{"formula": "CoNiSi4", "sg": "R-3m", "case": "interstitial hydrogen (H_i)", "xc": "DFT-r2SCAN", "H-induced change in net cell magnetic moment (one atom added) [μ_B]": 0.00}